First-principles data

Task: estimate the r²SCAN result for WC-type MoP.
Answer: unit-cell volume 28.84 Å³ and number of atoms in the cell 2

Q: What does GGA-PBEsol give for KRb3Pd2O4 (space group No. 8)?
A: The unit cell volume is 342.3 Å³ and the number of formula units Z is 2.

Q: What does N12 give for ordered ScHf2.5Zr0.5N4 (space group No. 139)?
A: The cell volume V is 356.9 Å³, the number of atoms in the cell is 32 and the volume per atom is 11.15 Å³.

Task: estimate the r²SCAN result for antifluorite Mg2Ge (space group No. 225).
Answer: cell volume V (12 atoms) 258.1 Å³

Task: estimate the PET-MAD-S 1.6 (machine-learned potential) result for AlRuN2 (space group No. 166).
Answer: volume of the unit cell (hexagonal axes, 12 atoms) 108.1 Å³

Task: estimate the r2SCAN+rVV10 result for KMg2ScO4 (space group No. 10).
Answer: cell volume V (16 atoms) 181.3 Å³

Q: What does PET-MAD-S 1.6 (machine-learned potential) give for ordered Ga0.25Al0.75As0.75Sb0.25 (space group No. 25)?
A: The volume of the conventional unit cell is 195.8 Å³ and the number of atoms in the cell is 8.

Task: estimate the r²SCAN result for BaAl(BO3)F2 (space group No. 176).
Answer: conventional cell volume 193.9 Å³ and number of formula units Z 2

Q: What does PBEsol+D3(BJ) give for KMgSbCl6 (space group No. 149) (remark: doubtful: it relaxed to a cell whose proportions differ from the given one's by over 8%)?
A: The cell volume V (Z = 1) is 238.4 Å³.

Q: What does GGA-PBEsol give for B2Al5As4Sb3 (space group R3m)?
A: The cell volume V (hexagonal axes, 42 atoms) is 949.6 Å³.

Task: estimate the GGA-PBEsol result for Cd3SnSe2Te2 (space group No. 47).
Answer: unit-cell volume (Z = 1) 205.1 Å³

Task: estimate the r2SCAN+rVV10 result for (SF3)(BF4) (space group P213).
Answer: unit cell volume 673.9 Å³ and number of atoms in the cell 36

Q: What does r²SCAN give for Mg2Zr3TiC2 (space group No. 156)?
A: The volume of the unit cell is 145.8 Å³ and the number of formula units Z is 1.

Task: estimate the rev-vdW-DF2 result for HfRuFeGe (space group F-43m).
Answer: unit cell volume (Z = 4) 227.0 Å³ and volume per atom 14.19 Å³

Q: What does r²SCAN give for Y4Pt7Ge6 (space group No. 229)?
A: The unit cell volume is 615.1 Å³, the number of formula units Z is 2 and the volume per atom is 18.09 Å³.

Task: estimate the SCAN+rVV10 result for In3Te4 (space group No. 166).
Answer: volume of the conventional unit cell (hexagonal axes, Z = 3) 647.0 Å³

Task: estimate the SevenNet-0 (machine-learned potential) result for Fe (space group No. 225).
Answer: volume of the conventional unit cell 42.66 Å³ and number of atoms in the cell 4

Task: estimate the r²SCAN result for Cs2Cm2O5 (space group No. 12).
Answer: cell volume V 1511 Å³ and number of atoms in the cell 72

Task: estimate the PET-OMAD-S (machine-learned potential) result for WGeSi (space group No. 63).
Answer: unit cell volume 169.7 Å³ and number of atoms in the cell 12

Q: What does MACE-MPA-0 (machine-learned potential) give for Cd2La2CuAgP4 (space group No. 8)?
A: The cell volume V is 444.2 Å³, the number of atoms in the cell is 20 and the volume per atom is 22.21 Å³.

Q: What does HSE give for RbScTe2 (space group No. 166)?
A: The unit-cell volume (hexagonal axes) is 410.5 Å³ and the number of formula units Z is 3.

Task: estimate the GGA-PBE result for Cs4SrSb2 (space group I-42d).
Answer: unit cell volume (Z = 4) 1705 Å³

Task: estimate the TM result for KAg2YCl6 (space group R-3).
Answer: conventional cell volume (hexagonal axes) 861.6 Å³ and number of formula units Z 3

Task: estimate the r²SCAN result for ordered Cs0.5Rb0.25K0.25O (space group No. 187).
Answer: unit-cell volume 180.7 Å³ and number of atoms in the cell 8

Task: estimate the r2SCAN+U result for Ba2BeUO6 (space group No. 225).
Answer: conventional cell volume (Z = 4) 540.4 Å³

Task: estimate the HSEsol result for MgY2Al (space group No. 71).
Answer: unit cell volume (Z = 2) 194.4 Å³ and volume per atom 24.30 Å³

Task: estimate the MACE-MPA-0 (machine-learned potential) result for VCr (space group C2/c).
Answer: volume of the unit cell 99.53 Å³ and number of atoms in the cell 8

Q: What does N12 give for LuIr (space group P63/mmc)?
A: The volume of the unit cell is 85.39 Å³ and the number of formula units Z is 2.

Q: What does GGA-PBEsol give for HfFeGaH (space group No. 129)?
A: The unit cell volume (Z = 2) is 94.64 Å³ and the volume per atom is 11.83 Å³.

Task: estimate the PET-OMAD-S (machine-learned potential) result for BaAu (space group No. 194).
Answer: cell volume (8 atoms) 310.0 Å³ and volume per atom 38.76 Å³

Task: estimate the r²SCAN result for Cu3Au-type HfRh3.
Answer: volume of the unit cell (4 atoms) 60.04 Å³

Task: estimate the HSE result for CaLu3Se4 (space group Cmmm).
Answer: volume of the unit cell 366.2 Å³ and number of formula units Z 2